Calculated properties

MnScInS4 in Imma; DFT-r2SCAN; largest local spin moment inside an integration sphere: 4.32 μ_B; min E(other magnetic orders) − min E(altermagnetic orders): -10 meV per magnetic atom
AuVS2 in P63/mmc; DFT-r2SCAN; largest local spin moment inside an integration sphere: 0.79 μ_B
cubic Cr₄Co₃LaO₁₂ in Im-3, no. 204; r²SCAN+U; largest local spin moment inside an integration sphere: 2.32 μ_B
Rb3Cu2NiF9 in C2; r²SCAN+U; largest local spin moment inside an integration sphere: 1.72 μ_B
tetragonal ordered CoGa₀.₅Al₀.₅ in P4/mmm, no. 123; DFT-r2SCAN; largest local spin moment inside an integration sphere: 0.71 μ_B; mean spin-splitting energy over the uppermost 1 eV of the occupied bands: 0.052 eV; mean spin-splitting energy over the first 1 eV of the unoccupied bands: 0.028 eV; min E(other magnetic orders) − min E(altermagnetic orders): 2.7 meV per magnetic atom
NiAs-type FeN; DFT-r2SCAN; largest local spin moment inside an integration sphere: 2.89 μ_B; mean spin-splitting energy over the uppermost 1 eV of the occupied bands: 0.224 eV; mean spin-splitting energy over the first 1 eV of the unoccupied bands: 0.11 eV; maximum spin polarisation of the current: 0.0 %; min E(other magnetic orders) − min E(altermagnetic orders): 18 meV per magnetic atom
CoTi(PO4)2 in P-1; r²SCAN+U; largest local spin moment inside an integration sphere: 2.58 μ_B
ScMnZn4 in F-43m; DFT-r2SCAN; largest local spin moment inside an integration sphere: 3.94 μ_B